With DFT-HSE06, we obtain for SrScAlTiO6 [P21] (temperature: 300) a component of the lattice thermal conductivity tensor along c at room temperature (DFT-HSE06, BTE) of 3.23 W/m·K.

Calculations on ZrSnO4 [Cmmm] (temperature: 300) with DFT-HSE06 yield a component of the lattice thermal conductivity tensor along c at room temperature (DFT-HSE06, BTE) of 40.74 W/m·K.